A nanosheet of NaAlP₂Se₆ (C2) (3 monolayers) was studied in MACE-MPA-0+D3(BJ) (machine-learned potential), where its cleavage energy Ecl equals 0.29 J m⁻².
Within r²SCAN, Mn3Ga (Fm-3m) (remark: not the ground state) is found to have a formation energy from the elements of 0.00 eV atom⁻¹.